DFT results

* orthorhombic CrNi2Ru in Pmmn: r²SCAN volume 11.8 Å3/atom
* cubic Pd7Tl in Fm-3m: PBEsol lowest q = 0 optical phonon frequency ν_opt (minus sign if imaginary) 82.15 cm^-1
* Ni4Pd3Pt2 in C2/m: r2SCAN + SOC spin contribution to the magnetization 0.54 T
* tetragonal CoPt2(110) surface in I4_1/amd, 4.0 Å film: PBEsol+DMFT long-time d-shell moment in the paramagnet (maximum over sites) 1.848 Bohr magnetons, largest instantaneous d-shell magnetic moment 1.999 Bohr magnetons
* AuAsO4 in C2/c, N on O's site, site 8f at 0.02 0.23 0.07: r2SCAN with HSE06 band edges number of unpaired electrons (q = +1) 0.00, number of unpaired electrons (q = 0) 1, number of unpaired electrons (q = -1) 0.00
* hexagonal Cd2S3Zn in P6_3mc: PBEsol0 computed bandgap 2.89 eV
* SrCrP2O7 in P21/c, at 600 K: r2SCAN+U frequency ω at which the normalized cumulative κ_L of 100 nm grains reaches 50% 61 cm^-1, frequency ω at which the normalized cumulative κ_L of 100 nm grains reaches 90% 256 cm^-1
* Rb2LaCu3F12 in R-3m: r²SCAN Cu local moment 0.95 Bohr magnetons
* huebnerite MnO4W: r2SCAN+rVV10 (remark: without scattering by spins) r2SCAN phonon thermal conductivity in the a direction at 300 K from Boltzmann transport theory 6.04 W/m·K, b-axis κ_l at T = 300 K obtained by solving the BTE with the r²SCAN functional 4.40 W/m·K, lattice thermal conductivity along the c axis at 300 K (BTE, r2SCAN) 9.08 W/m·K, mean κ_lat at 300 K with no phonon–isotope scattering (r2SCAN phonon BTE) 6.53 W/m·K, phonon thermal conductivity κ_ph in the direction where it is highest, from the Boltzmann equation with r2SCAN at 300 K 9.13 W/m·K
* trigonal Al2Mn6NbTi3 in P3m1: r²SCAN ρ_calc 5.87 g/cc, atomization energy per atom 4.13 eV per atom, density of states at the Fermi energy 0.76 per eV per atom
* CsLaTh2O6 in P-3m1, (11-20) surface: HSE06, as a correction to r2SCAN surface ionization potential from the HSE06 hybrid functional 4.85 eV, depth of the HSE06 conduction band minimum below the vacuum level 0.72 eV
* cubic Co2MgTi in Fm-3m: r²SCAN 3d-projected local density of states at the Fermi level per eV per titanium atom 0.46, 3d-projected local density of states at the Fermi level per eV per cobalt atom 0.24